Computed values

- MgCdB4C4 (P2/m, no. 10): SevenNet-0 (machine-learned potential) unit cell volume 103.4 Å³, number of formula units Z 1